1. HfWMo₂Te₈ (hafnium tungsten molybdenum telluride) (C2): SCAN density of states within about 0.4 eV of the Fermi level 0.528 states/eV per atom
2. pyrite-type SiN₂: r2SCAN electron Frohlich coupling 0.918, electron polaron binding 104 meV, electron polaron mass 0.79 m_e, hole Frohlich coupling 1.04, hole polaron binding 118 meV, mean longitudinal polar phonon 112 meV
3. Ca₂PdPt intermetallic (Fm-3m): PBEsol phonon-limited resistivity at 300 K 9 μΩ cm
4. Ba₃MgNb₂O₉ (barium magnesium niobate) (P-3m1), 300 K: r2SCAN lattice thermal conductivity 5.2 W/(m K), isotopically pure lattice thermal conductivity 5.2 W/(m K), lattice thermal conductivity in 100 nm grains 3.6 W/(m K), lattice thermal diffusivity 2.1 mm²/s, isochoric heat capacity 2.45 MJ/(m³ K), heat capacity weighted anharmonic linewidth percent of frequency 2.1
5. VRh₃Ga₂ intermetallic (P4/mmm): vdW-DF3-opt2 calculated band gap 0.0 eV
6. Na₂C₆O₄Br₂·4H₂O (P-1): r2SCAN+rVV10 energy above hull 187 meV/atom, cohesive energy 4.48 eV/atom, density 2.41 g/cm³
7. bixbyite gadolinia: an estimate of Ce³⁺'s light (r2SCAN+U ΔSCF and a learned potential's force constants) estimated Stokes shift of Ce³⁺ 0.52 eV, estimated width of each of Ce³⁺'s two emission bands at 300 K 311 meV
8. HoIrSi (holmium iridium silicide) (Pnma): r2SCAN (remark: metallic, and in good metals electrons carry most of the heat) bulk over shear modulus 1.93, longitudinal sound speed 4.71 km/s, transverse sound speed 2.61 km/s, mean sound speed 2.90 km/s, Debye temperature 332 K, minimum lattice thermal conductivity 0.82 W/(m K)